| compound | space group | method | remark | net magnetic moment [μB/formula unit] |
|---|---|---|---|---|
| Ca2IrZnO6 | C2/m | DFT (PBEsol) | other calculations of this phase find no net moment | 2.74 |